Computed values

We ran SevenNet-0 (machine-learned potential) on Sc6AlGaO (space group P4_2/mmc) and found that its cell volume V (Z = 2) is 333.2 Å³ and its volume per atom is 18.51 Å³.
When TaRu2In (space group P4/mmm) is calculated with DFT-r2SCAN, the unit cell volume is 64.34 Å³ and the number of formula units Z is 1.
We ran DFT-HSE06 on Hf5Cd (space group P4/mmm) and found that its unit cell volume is 134.8 Å³ and its number of formula units Z is 1.
When Zn3SeC3 (space group P-6m2) is calculated with DFT-HSE06, the volume of the unit cell (7 atoms) is 92.42 Å³.
We ran DFT-r2SCAN on LiPd6Al (space group Fm-3m) and found that its conventional cell volume (Z = 4) is 461.1 Å³.
We ran r2SCAN+U on MnB2O4 (space group C2) and found that its unit cell volume (Z = 4) is 234.6 Å³.
When La3Fe2RuCo6 (space group C2/m) is calculated with SevenNet-0 (machine-learned potential), the volume of the unit cell is 429.9 Å³ and the number of atoms in the cell is 24.
When Sr2PtCrO6 (space group P21/c) is calculated with DFT-r2SCAN, the volume of the unit cell is 236.0 Å³ and the number of formula units Z is 2.
We ran DFT-r2SCAN on MnRh2Ir8 (space group C2/m) and found that its unit cell volume is 308.2 Å³ and its number of formula units Z is 2.
When CsRbPbZn2S4 (space group Cm) is calculated with DFT-r2SCAN, the unit-cell volume (Z = 2) is 489.2 Å³ and the volume per atom is 27.18 Å³.
We ran DFT-HSE06 on KCdFCl2 (space group P21/m) and found that its unit cell volume is 266.9 Å³, its number of formula units Z is 2 and its volume per atom is 26.69 Å³.
When SrAl2P2 (space group R-3m) is calculated with DFT-PBEsol, the unit-cell volume (hexagonal axes, Z = 3) is 335.5 Å³.
When Ga3AlN4 (space group P3m1) is calculated with GFN1-xTB (tight binding), the unit cell volume is 102.5 Å³, the number of formula units Z is 1 and the volume per atom is 12.82 Å³.
When BaSiF6 (space group Fm-3m) is calculated with PET-MAD-S 1.6 (machine-learned potential), the cell volume V (32 atoms) is 631.3 Å³ and the volume per atom is 19.73 Å³.
When AgInSiTe4 (space group I-4) is calculated with r2SCAN+rVV10, the unit cell volume (Z = 2) is 462.8 Å³.
We ran BLYP on BaPtZn2Sn (space group I4mm) and found that its unit cell volume (Z = 2) is 257.7 Å³.
When CuAu-type InGaP2 is calculated with MACE-MPA-0 (machine-learned potential), the unit cell volume is 95.10 Å³, the number of atoms in the cell is 4 and the volume per atom is 23.77 Å³.
When SrPd2Sb (space group Pnma) is calculated with PET-OMat-S (machine-learned potential), the cell volume V (Z = 4) is 369.3 Å³.
We ran DFT-r2SCAN on Al3B2P4O16(PO4) (space group C2) and found that its volume of the conventional unit cell is 771.0 Å³ and its number of atoms in the cell is 60.
When NbO (space group P-6m2) is calculated with DFT-PBEsol, the conventional cell volume is 21.83 Å³ and the number of formula units Z is 1.
When In (space group P6_3/mmc) is calculated with DFT-PBEsol, the cell volume (4 atoms) is 100.5 Å³.
We ran r2SCAN+rVV10 on Rb2H(OH) (space group Cm) and found that its cell volume is 189.8 Å³, its number of formula units Z is 2 and its volume per atom is 18.98 Å³.
We ran DFT-PBEsol on D1a MoNi4 and found that its cell volume is 112.1 Å³ and its number of formula units Z is 2.
When MgNiAs (space group Pnma) is calculated with r2SCAN+rVV10, the cell volume V (12 atoms) is 177.8 Å³ and the volume per atom is 14.82 Å³.